Task: estimate the DD-r2SCANH result for NaAg2Cl3 (space group I4/mmm).
Answer: computed E_gap 3.76 eV